Computed values

According to r2SCAN + spin-orbit coupling, Se2Sr3Te (P-3m1, No. 164) has a relaxation-time-normalized electrical conductivity of the undoped crystal parallel to the a axis at 900 K of 4.6e-05 ×10¹⁸ per Ω m s and an undoped electrical conductivity over relaxation time along the c axis at 900 K of 3.2e-05 ×10¹⁸ per Ω m s.
According to r2SCAN+U, O5Pu2Rb2 (P4/mmm, No. 123) has an O 2p orbital occupancy per atom of 4.8 and an occupied O 2p band center relative to the valence band maximum of -2.93 eV.
According to r2SCAN+rVV10 with HSE06 band edges, Tb replacing Pr in Cs3PmPr2S6 (C2/m, No. 12) has a non-4f unpaired-electron count for net charge +2 of 0.00, a non-4f unpaired-electron count for net charge +1 of 1 and a non-4f unpaired-electron count for net charge 0 of 0.00.
According to r2SCAN+rVV10, a-AlYOx (Al:Y = 53:47) (remark: a learned potential made the glass) has a specific mass of 4.20 g cm⁻³.
According to B1WC, As2B5Bi2Sb (R3m, No. 160) ((0001) biaxial strain, ε∥ = +2%, ε⊥ = 0) has a theoretical band gap of 1.0 eV.
At the DFT (r2SCAN) level, Ag2Al3Ga3 (C2/m, No. 12) shows an E_f of 0.1 eV per atom.
According to hybrid DFT (HSE06), LaScCu2 (P4/mmm) (on the lattice of LaScZn2) has a near-Fermi-level density of states (DOS, window half-width ≈ 0.2 eV) of 0.711 states/eV per atom and an average band velocity magnitude at EF of 4.948 10⁵ m/s.
At the PBEsol+DMFT level, NbCo4Pt (F-43m) shows a long-time d-shell moment in the paramagnet (maximum over sites) of 0.583 μ_B, an instantaneous d-shell moment (maximum over sites) of 1.740 μ_B and a quasiparticle mass renormalization of 1.803.
At the r2SCAN+rVV10 level, BiInS (C2/m) shows an elastic tensor component C46 of 1.0 GPa.
At the DFT (r2SCAN) level, GaLa2Pt (P21/m, No. 11) shows a bandwidth of hyperbolic dispersion of 0.00 eV and an average interband ε₂ between 800 and 2500 nm of 41.
At the DFT (r2SCAN) level, Bi2Hf6Pd (P-62m, No. 189) shows a bandwidth of hyperbolic dispersion of 0.00 eV and an average interband ε₂ between 800 and 2500 nm of 29.
According to r2SCAN+rVV10, AgBiCsRb (P21/m, No. 11) has a VB1–VB2 splitting of 0.04 eV.